First-principles data

| Formula | Symmetry | Case | Functional | Remark | Result |
|---|---|---|---|---|---|
| Ca2PdP | P21/m, #11 | - | r²SCAN | - | nearest-neighbour Pd–P distance 2.50 Å; nearest-neighbour Ca–Pd distance 2.89 Å |
| KNbMoO6 | P3, #143 | - | r2SCAN+SOC | - | energy separation of the spin-split valence bands 8 meV; spin splitting ΔCB 13 meV; spin-splitting coefficient αCB 0.12 eV Å |
| NiSn | P63/mmc, #194 | +1.5% uniaxial strain along [0001] | PBEsol | - | lowest Γ-point phonon frequency excluding acoustic modes (imaginary reported as negative) 137.4 cm-1 |
| MgCd3SeTe3 | Amm2, #38 | S at the Se position (SSe), 1 in 4 | PBEsol | - | substitution energy -0.01 eV |
| ZnCuMo2O8 | P-1, #2 | at 8 GPa | PBEsol | - | net magnetic moment μ 0.06 μB per atom |
| Ca2CeHfAs4 | P2/m | - | r²SCAN | - | hafnium electric field gradient (Vzz) -4.63 ×10²¹ V/m²; EFG asymmetry parameter η at the Hf site 0.23; magnitude of the Hf quadrupole coupling constant 377 MHz; highest Hf NQR frequency 80.4 MHz |
| potassium sodalite (K4Al3Si3O12Cl) | - | - | r²SCAN | - | energy above the convex hull 3 meV atom⁻¹; E_coh 5.72 eV/atom; theoretical density 2.28 g cm⁻³ |
| film of antimony (0001) (R-3m) on Cu2CdSiTe4 (110) (I-42m) | - | - | r2SCAN+rVV10 with HSE06 band edges | this method failed a lab check: a barrier's change between two metals on one substrate | Ec − EF at the interface 0.25 eV; EF − Ev at the interface 0.89 eV |
| MnFe2I6Br2 | P-3, #147 | - | r2SCAN+U+rVV10 | - | electron band mass 13.00 m0 |
| ReO3-type WO3 | - | +3.6% biaxial strain in the (111) plane | r²SCAN | - | lowest Γ-point phonon frequency excluding acoustic modes (imaginary reported as negative) -380.6 cm-1 |
| Cs3AmSb2O6 | P-3m1 | - | r²SCAN | - | Cs 5p PDOS per atom integrated over occupied states 5.9; centre of gravity of the occupied Cs 5p states with respect to the top of the valence band -8.76 eV; Am 6d PDOS per atom integrated over occupied states 1.3; centre of gravity of the occupied Am 6d states with respect to the top of the valence band -4.31 eV; Am 5f PDOS per atom integrated over occupied states 6.2; centre of gravity of the occupied Am 5f states with respect to the top of the valence band -0.62 eV |
| K2CdHfTe4 | P2/m, #10 | - | r2SCAN+rVV10 | - | centre of gravity of the occupied Te 5s states with respect to the top of the valence band -10.90 eV; Te 5p PDOS per atom integrated over occupied states 4.9; centre of gravity of the occupied Te 5p states with respect to the top of the valence band -2.34 eV |
| CrMn2NiN | P-4m2, #115 | - | r²SCAN | - | largest sphere-integrated spin magnetisation 3.04 μ_B |
| ZrTi2Pd4As4 | Pm, #6 | - | HSE06 | - | theoretical bandgap 0.00 eV |
| Ca4GdO(BO3)3 | Cm, #8 | - | r²SCAN | - | upper limit of the energy barrier to polarisation reversal 260 meV atom⁻¹; upper limit on the depth of the polar energy well 141 meV atom⁻¹; upper limit on the intrinsic ferroelectric switching field Esw 366 MV/cm; excess energy of the non-polar reference phase over the polar crystal 141 meV atom⁻¹ |
| PbVF6 | P-1, #2 | - | HSE06 | - | theoretical Eg (direct) 3.11 eV; theoretical fundamental gap including spin–orbit effects 2.94 eV |